DFT results

crystal & symmetry & case & method & remark & result \\
\hline
orthorhombic PdBaRbF₆ & Imma, #74 & - & r2SCAN & - & magnetization M 0.0 μB/atom \\
monoclinic CrMgO₄ & C2/m, #12 & positive charge carriers (holes) & r²SCAN with spin–orbit coupling & The holes are so heavy that they may hop rather than move in bands, which the calculation assumes & S (600 K, doping 1e+18 cm⁻³) 804 uV/K; S (600 K, doping 1e+19 cm⁻³) 606 uV/K; S (600 K, doping 1e+20 cm⁻³) 407 uV/K; S (600 K, doping 1e+21 cm⁻³) 207 uV/K \\
ZnSnP₂(110) (I4̄2d) on top of SiGe(110) (F4̄3m) & - & - & r²SCAN+rVV10 & - & interfacial separation energy per unit area 2.50 J m-2; minimum atom–atom separation across the interface 2.26 angstrom \\
orthorhombic UFeBa₂S₅ & Cmc2₁, #36 & - & r²SCAN+rVV10 & - & cell volume per atom 26 A^3/atom \\
CuPtTe4 & P2/m & - & r²SCAN+rVV10 & metallic, and in good metals electrons carry most of the heat & ratio of bulk to shear moduli (K/G) 1.71; longitudinal wave velocity 3.25 km s⁻¹; shear sound velocity 1.86 km s⁻¹; Debye velocity 2.07 km s⁻¹; Debye temperature 213 K; minimum phonon thermal conductivity 0.46 W/m-K \\
hexagonal GaNaPH & P6₃mc, #186 & - & HLE16 & - & strong-absorption onset (α = 10 μm⁻¹) 3.146 eV; optical reflectance for 589 nm light 19.30 %; n at 589 nm 2.567; extinction coefficient k at 589 nm 0.000; n at 193 nm 1.915; extinction coefficient k at 193 nm 1.461 \\
trigonal Zr₂CrAsSe₄ & P3m1, #156 & - & r²SCAN+rVV10 & the magnetic order is undecided & maximum on-site magnetic moment 2.89 Bohr magnetons; volume magnetization μ_0M 0.18 T; absolute spin polarisation at the Fermi level 16 %; energy advantage of parallel spin alignment over the best alternative arrangement 0.0 meV per magnetic atom \\
trigonal Al₂Tl₂Sb₂O₇ & P3̄m1, #164 & - & r2SCAN & - & number of electrons in occupied 6s states per Tl atom 1.8; VBM-referenced center of mass of the occupied Tl 6s partial DOS -2.72 eV; number of electrons in occupied 6p states per Tl atom 0.6; VBM-referenced center of mass of the occupied Tl 6p partial DOS -2.55 eV; number of electrons in occupied 3p states per Al atom 0.7; VBM-referenced center of mass of the occupied Al 3p partial DOS -3.37 eV \\
NaNpSn2I8 & P2/m & - & r²SCAN+U & - & avg. Bader vol. (Na) 10.6 Å³; avg. Bader vol. (Np) 23.9 Å³; avg. Bader vol. (Sn) 26.0 Å³; avg. Bader vol. (I) 53.1 Å³ \\
La2Pd2Ge & C2/c & - & r2SCAN & - & elastic constant C46 2.7 GPa \\
tetragonal HgCuAgSiTe₄ & I4̄, #82 & - & r2SCAN & - & min. optical phonon freq. at Γ (imag. as negative) 27.41 cm^-1 \\
TaMoMnGe & F-43m & - & PBEsol & - & crystallographic density D_x 11.66 g/cm3; avg. NN distance r_NN 2.654 angstrom; unit-cell edge length a 6.130 angstrom; mean bond length at the Ta site for 8-fold coordination 2.654 angstrom \\
BaZn2 & C2/m & - & r2SCAN & - & interband imaginary permittivity ε″ at 0.5 eV 66; interband imaginary permittivity ε″ at 0.75 eV 53; interband imaginary permittivity ε″ at 1 eV 35; interband imaginary permittivity ε″ at 1.25 eV 25; interband imaginary permittivity ε″ at 1.5 eV 20; interband imaginary permittivity ε″ at 2 eV 13 \\
rhombohedral WB₆O₁₂ & R3̄, #148 & - & PBEsol & - & magnetization M 0.0 μB/atom \\
cubic FeCrNb₂ & Fm3̄m, #225 & - & r2SCAN & - & elastic constant C11 361 GPa; elastic constant C12 116 GPa; elastic constant C44 62.5 GPa \\
Ag2CuGeSe4 & I-4 & - & r2SCAN & - & avg. Bader vol. (Ag) 22.8 Å³; avg. Bader vol. (Cu) 14.9 Å³; avg. Bader vol. (Ge) 16.5 Å³; avg. Bader vol. (Se) 28.7 Å³ \\
rhombohedral GdNaTe₂ & R3̄m, #166 & - & r²SCAN+rVV10 & - & in-plane electron effective mass m*_ab 0.49 m0; electron m* (∥ c) 0.71 m0 \\
NbRh3 on AlGaN2(000-1) & - & - & r2SCAN & - & interfacial energy 2.23 J m-2 \\
cubic Sn₂NiLi & Fm3̄m, #225 & - & r²SCAN, from the Fermi surface & - & mean plasma energy ħω_p 6.17 eV \\
NiInGe & F-43m & - & r2SCAN & - & crystallographic density D_x 7.84 g/cm3; decomposition energy (negative if stable) 54 meV per atom; cohesive energy of the solid 3.78 eV per atom; N(E_F) 0.35 per eV per atom \\
monoclinic Cr₂AlTlO₈ & C2/m, #12 & - & r²SCAN shifted to the HSE06 gap & - & n_∞ 2.11; high-frequency relative permittivity 4.44; n at 589 nm 2.21; birefringence in the long-wavelength limit 0.078; birefringence (λ = 589 nm) 0.086; Abbe number V_d 13 \\
half-Heusler GaPtTa & - & at a temperature of 300 K & r2SCAN & - & cubic anharmonic force as a percentage of the harmonic force at classical thermal displacements 13; percentage share of four-phonon interactions in the scattering of heat-conducting phonons 5; percentage of lattice thermal conductivity from wave-like tunnelling 1 \\
hexagonal Al₅Rh₂ & P6₃/mmc, #194 & - & r2SCAN & - & relative increase in electrical resistivity with temperature at 300 K 0.38 % per K; 77 K resistivity 2.8 uOhm cm; ρ_wire (8 nm, 300 K, best of three axes) 67 uOhm cm; 300 K current-weighted mean free path of conduction electrons 24 nm; Drude scattering time τ at 300 K 33 fs; Wiedemann–Franz electronic thermal conductivity at 300 K 32 W/m-K \\
trigonal CoSF & P3m1, #156 & lattice parameters set to IrSF values & r²SCAN+rVV10 & without LO-TO splitting & maximum zone-center phonon frequency (no LO-TO splitting) 423 cm^-1 \\
tetragonal Tl₂AsOF₅ & I4mm, #107 & - & r²SCAN+rVV10 & - & energy above the convex hull 30 meV per atom; cohesive energy of the solid 3.71 eV per atom; crystallographic density D_x 6.57 g/cm3; heat of formation with spin-orbit effects included -1.993 eV per atom \\
tetragonal CdPd₅As & P4/mmm, #123 & - & phonons alone in r²SCAN, at 300 K & - & electron mean free path λ at 300 K (r2SCAN, with any SOC correction) 18.8 nm; electron-phonon resistivity ρ_e-ph at T = 300 K 8.61 uOhm cm \\
tetragonal Bi₂PdFeTi₂ & I4̄2d, #122 & - & r2SCAN & - & m(Ti) -0.79 Bohr magnetons; m(Fe) 1.95 Bohr magnetons; m(Pd) 0.04 Bohr magnetons \\
tetragonal BeZnTe₂ & P4̄m2, #115 & temperature: 300 & HSE06 & - & lattice thermal conductivity along the most conductive direction at 300 K from the Boltzmann transport equation with HSE06 16.31 W/m-K; isotopically pure mean κ_L at 300 K (HSE06, BTE) 15.27 W/m-K; τ_4ph⁻¹/τ_tot⁻¹ for heat-carrying phonons at T = 300 K (HSE06, Boltzmann equation) 13.4 %; κ-weighted median phonon MFP (HSE06, BTE, 300 K) 95.8 nm; lattice thermal conductivity along the a axis at 300 K from the Boltzmann transport equation with HSE06 16.31 W/m-K; b-axis lattice thermal conductivity at 300 K (HSE06, phonon BTE) 16.31 W/m-K \\
CrPd3 & I4/mmm & - & r²SCAN with spin–orbit coupling & - & magnetic anisotropy energy density -1.26 MJ/m³; magnetocrystalline anisotropy (MCA) -0.46 meV per magnetic atom \\
trigonal CdMgTe₂ & P3m1, #156 & - & GW (G0W0 from r²SCAN) & - & theoretical direct gap E_g^dir 2.63 eV; spectral weight of the quasiparticle peak at the VBM 0.78; quasiparticle residue at the bottom of the conduction band 0.80; theoretical energy gap including spin-orbit interaction 2.37 eV; theoretical direct band gap with SOC 2.37 eV \\
orthorhombic PdFeMn₂ & Pmm2, #25 & P = 4 GPa & r²SCAN+SOC & - & highest spin moment of any atom 3.858 Bohr magnetons; maximum on-site orbital magnetic moment (absolute value) 0.052 Bohr magnetons \\
In4TeSe2 & Pnnm & - & HSE06 & - & theoretical direct gap E_g^dir 0.30 eV \\